crystal; symmetry; functional; n(Eu 5d) per atom summed over filled states; centre of gravity of the occupied Eu 5d states with respect to the Fermi energy [eV]; n(Eu 4f) per atom summed over filled states; centre of gravity of the occupied Eu 4f states with respect to the Fermi energy [eV]; n(Pd 4d) per atom summed over filled states; centre of gravity of the occupied Pd 4d states with respect to the Fermi energy [eV]
Al2EuPd3; P6/mmm; r2SCAN; 1.5; -3.26; 6.8; -0.33; 9.3; -3.67